DFT results

SiB4O8 in C2, no. 5, temperature: 900 / r2SCAN meta-GGA / lattice thermal conductivity in its best direction at 900 K by the Boltzmann equation in r2SCAN 16.69 W/(m K) / mean lattice thermal conductivity with one isotope of each element at 900 K by the Boltzmann equation in r2SCAN 12.90 W/(m K) / share of the heat-carrying phonons' scattering that is by four-phonon collisions at 900 K by the Boltzmann equation in r2SCAN 13.9 % / free path beyond which half of the heat is carried at 900 K by the Boltzmann equation in r2SCAN 27.3 nm / lattice thermal conductivity along a at 900 K by the Boltzmann equation in r2SCAN 16.36 W/(m K) / lattice thermal conductivity along b at 900 K by the Boltzmann equation in r2SCAN 11.64 W/(m K)